Formula; Symmetry; Method; Result
rhombohedral Cr8Fe2NiCuS16; R3m; DFT-r2SCAN; "field gradient Vzz (Cu) 0.009 ×10²¹ V/m²; field gradient's asymmetry (Cu) 0.00; quadrupole coupling size (Cu) 0.048 MHz; highest NQR line (Cu) 0.024 MHz; field gradient Vzz (Ni) 17.1 ×10²¹ V/m²; field gradient's asymmetry (Ni) 0.00"
Ba3RhAg; P21/m; DFT-r2SCAN; "field gradient Vzz (Rh) 1.97 ×10²¹ V/m²; field gradient's asymmetry (Rh) 0.62; field gradient Vzz (Ag) -4.77 ×10²¹ V/m²; field gradient's asymmetry (Ag) 0.91"
orthorhombic Rh2Sc5; Ibam; DFT-r2SCAN; "field gradient Vzz (Rh) 14.6 ×10²¹ V/m²; field gradient's asymmetry (Rh) 0.11"
tetragonal Nb3As; P42/n; DFT-r2SCAN; "field gradient Vzz (As) 5.69 ×10²¹ V/m²; field gradient's asymmetry (As) 0.50; quadrupole coupling size (As) 42.8 MHz; highest NQR line (As) 22.3 MHz"
trigonal EuSr2Se3; P-3m1; r2SCAN+rVV10; "field gradient Vzz (Sr) -0.25 ×10²¹ V/m²; field gradient's asymmetry (Sr) 0.00; quadrupole coupling size (Sr) 1.82 MHz; highest NQR line (Sr) 0.303 MHz; field gradient Vzz (Eu) 0.79 ×10²¹ V/m²; field gradient's asymmetry (Eu) 0.00"
orthorhombic PdRhNiSc; Pmmm; DFT-r2SCAN; "field gradient Vzz (Sc) 0.65 ×10²¹ V/m²; field gradient's asymmetry (Sc) 0.21; quadrupole coupling size (Sc) 3.47 MHz; highest NQR line (Sc) 0.739 MHz; field gradient Vzz (Ni) -2.13 ×10²¹ V/m²; field gradient's asymmetry (Ni) 0.24"
La6PtAu2N; P21/c; DFT-r2SCAN; "field gradient Vzz (N) 0.99 ×10²¹ V/m²; field gradient's asymmetry (N) 0.17; quadrupole coupling size (N) 0.489 MHz; highest NQR line (N) 0.388 MHz"
NiMn2O4; Imma; r2SCAN+U; "field gradient Vzz (Ni) 5.20 ×10²¹ V/m²; field gradient's asymmetry (Ni) 0.07; quadrupole coupling size (Ni) 20.4 MHz; highest NQR line (Ni) 10.2 MHz"
Ca3Rh2Ge4; C2/m; DFT-r2SCAN; "field gradient Vzz (Rh) -4.47 ×10²¹ V/m²; field gradient's asymmetry (Rh) 0.76"
Nb3RuB7; Cmcm; DFT-r2SCAN; "field gradient Vzz (Ru) -3.59 ×10²¹ V/m²; field gradient's asymmetry (Ru) 0.89; quadrupole coupling size (Ru) 40.0 MHz; highest NQR line (Ru) 10.8 MHz"
MgTi2Ni2; P4/mbm; DFT-r2SCAN; "field gradient Vzz (Mg) 1.83 ×10²¹ V/m²; field gradient's asymmetry (Mg) 0.00; quadrupole coupling size (Mg) 8.81 MHz; highest NQR line (Mg) 2.64 MHz; field gradient Vzz (Ti) -2.90 ×10²¹ V/m²; field gradient's asymmetry (Ti) 0.64"
orthorhombic LiNaGeSe3; Cmcm; r2SCAN+rVV10; "field gradient Vzz (Na) 0.54 ×10²¹ V/m²; field gradient's asymmetry (Na) 0.04; quadrupole coupling size (Na) 1.37 MHz; highest NQR line (Na) 0.684 MHz; field gradient Vzz (Li) 0.115 ×10²¹ V/m²; field gradient's asymmetry (Li) 0.33"
triclinic Bi9LaBa10O30; P-1; DFT-r2SCAN; "field gradient Vzz (La) -3.64 ×10²¹ V/m²; field gradient's asymmetry (La) 0.68; quadrupole coupling size (La) 18.2 MHz; highest NQR line (La) 3.70 MHz"
orthorhombic BiEuCa2Na3Sb2; Amm2; r2SCAN+rVV10; "field gradient Vzz (Ca) 1.92 ×10²¹ V/m²; field gradient's asymmetry (Ca) 0.15; quadrupole coupling size (Ca) 1.89 MHz; highest NQR line (Ca) 0.404 MHz; field gradient Vzz (Eu) 10.5 ×10²¹ V/m²; field gradient's asymmetry (Eu) 0.06"
monoclinic ZnY2Si; P21/m; DFT-r2SCAN; "field gradient Vzz (Zn) 1.57 ×10²¹ V/m²; field gradient's asymmetry (Zn) 0.16; quadrupole coupling size (Zn) 4.63 MHz; highest NQR line (Zn) 1.38 MHz; field gradient Vzz (Si) -0.65 ×10²¹ V/m²; field gradient's asymmetry (Si) 0.43"
tetragonal PdNi3Sr2As4; P-4m2; DFT-r2SCAN; "field gradient Vzz (Sr) 0.29 ×10²¹ V/m²; field gradient's asymmetry (Sr) 0.86; quadrupole coupling size (Sr) 2.10 MHz; highest NQR line (Sr) 0.329 MHz"
cubic ThPtRa2O6; Fm-3m; DFT-r2SCAN; "field gradient Vzz (Ra) 0.00 ×10²¹ V/m²; field gradient Vzz (Pt) 0.00 ×10²¹ V/m²; field gradient Vzz (Th) 0.00 ×10²¹ V/m²; field gradient Vzz (O) 9.73 ×10²¹ V/m²; field gradient's asymmetry (O) 0.00; quadrupole coupling size (O) 6.02 MHz"
orthorhombic Zn2FrHP2O8; Cmce; DFT-r2SCAN; "field gradient Vzz (H) 0.43 ×10²¹ V/m²; field gradient's asymmetry (H) 0.55; quadrupole coupling size (H) 0.029 MHz; highest NQR line (H) 0.026 MHz; field gradient Vzz (P) 2.02 ×10²¹ V/m²; field gradient's asymmetry (P) 0.06"
monoclinic Pd2LaH3; Cc; DFT-r2SCAN; "field gradient Vzz (La) -10.3 ×10²¹ V/m²; field gradient's asymmetry (La) 0.93; quadrupole coupling size (La) 51.2 MHz; highest NQR line (La) 9.96 MHz"
rhombohedral Ru3S8; R-3; DFT-r2SCAN; "field gradient Vzz (Ru) 3.92 ×10²¹ V/m²; field gradient's asymmetry (Ru) 0.38; quadrupole coupling size (Ru) 43.6 MHz; highest NQR line (Ru) 12.8 MHz"
trigonal InMnTbBr6; P-31c; r2SCAN+U+rVV10; "field gradient Vzz (Mn) -0.37 ×10²¹ V/m²; field gradient's asymmetry (Mn) 0.00; quadrupole coupling size (Mn) 2.92 MHz; highest NQR line (Mn) 0.877 MHz; field gradient Vzz (In) -0.48 ×10²¹ V/m²; field gradient's asymmetry (In) 0.00"
trigonal Cu3Sr2; P-3m1; r2SCAN+rVV10; "field gradient Vzz (Sr) -4.13 ×10²¹ V/m²; field gradient's asymmetry (Sr) 0.00; quadrupole coupling size (Sr) 30.5 MHz; highest NQR line (Sr) 5.08 MHz"
PbPd2Pa2S6; P-1; DFT-r2SCAN; "field gradient Vzz (Pb) 9.40 ×10²¹ V/m²; field gradient's asymmetry (Pb) 0.64; field gradient Vzz (Pa) 13.4 ×10²¹ V/m²; field gradient's asymmetry (Pa) 0.56"
monoclinic Ge3SCl4; Cc; r2SCAN+rVV10; "field gradient Vzz (S) -11.0 ×10²¹ V/m²; field gradient's asymmetry (S) 0.33; quadrupole coupling size (S) 18.5 MHz; highest NQR line (S) 9.41 MHz"
Ba2SrWO6; R-3; DFT-r2SCAN; "field gradient Vzz (Ba) 5.54 ×10²¹ V/m²; field gradient's asymmetry (Ba) 0.00; quadrupole coupling size (Ba) 31.6 MHz; highest NQR line (Ba) 15.8 MHz; field gradient Vzz (Sr) 3.46 ×10²¹ V/m²; field gradient's asymmetry (Sr) 0.00"
triclinic Sn2Fe3Li5O10; P-1; r2SCAN+U; "field gradient Vzz (Sn) 4.74 ×10²¹ V/m²; field gradient's asymmetry (Sn) 0.33"
monoclinic CdK2SbH; P21/m; r2SCAN+rVV10; "field gradient Vzz (H) 0.37 ×10²¹ V/m²; field gradient's asymmetry (H) 0.08; quadrupole coupling size (H) 0.026 MHz; highest NQR line (H) 0.020 MHz"
tetragonal Tl5S2I; I4/mcm; r2SCAN+rVV10; "field gradient Vzz (S) 2.08 ×10²¹ V/m²; field gradient's asymmetry (S) 0.01; quadrupole coupling size (S) 3.49 MHz; highest NQR line (S) 1.75 MHz; field gradient Vzz (I) 7.72 ×10²¹ V/m²; field gradient's asymmetry (I) 0.00"
tetragonal PdK5O2I; P4/mmm; r2SCAN+rVV10; "field gradient Vzz (O) 6.75 ×10²¹ V/m²; field gradient's asymmetry (O) 0.00; quadrupole coupling size (O) 4.18 MHz; highest NQR line (O) 1.25 MHz; field gradient Vzz (I) 1.31 ×10²¹ V/m²; field gradient's asymmetry (I) 0.00"
monoclinic NbBaF7; P21/m; DFT-r2SCAN; "field gradient Vzz (Ba) 3.37 ×10²¹ V/m²; field gradient's asymmetry (Ba) 0.77; quadrupole coupling size (Ba) 19.2 MHz; highest NQR line (Ba) 10.5 MHz; field gradient Vzz (Nb) -3.41 ×10²¹ V/m²; field gradient's asymmetry (Nb) 0.26"
trigonal Sn2AuFe; P-3m1; DFT-r2SCAN; "field gradient Vzz (Fe) -2.59 ×10²¹ V/m²; field gradient Vzz (Sn) 11.0 ×10²¹ V/m²; field gradient's asymmetry (Sn) 0.10"
monoclinic SnPd8As2; C2/m; DFT-r2SCAN; "field gradient Vzz (Sn) -10.8 ×10²¹ V/m²; field gradient's asymmetry (Sn) 0.50; field gradient Vzz (As) -4.55 ×10²¹ V/m²; field gradient's asymmetry (As) 0.08; quadrupole coupling size (As) 34.2 MHz; highest NQR line (As) 17.1 MHz"